{"formula": "C7H17EuO11", "sg": "P-1", "xc": "r2SCAN+rVV10", "average net Bader charge per Eu atom [e]": 2.25, "average net Bader charge per H atom [e]": 0.39, "average net Bader charge per C atom [e]": 0.74, "average net Bader charge per O atom [e]": -1.27}